DFT results

| Crystal | Symmetry | Functional | Highest zone-centre vibration of the computed cell [cm⁻¹] |
|---|---|---|---|
| FrAu3S2 | C2/m | r²SCAN | 332.1 |
| YOs2Si2 | I4/mmm | MACE-MPA-0 (machine-learned potential) | 384.0 |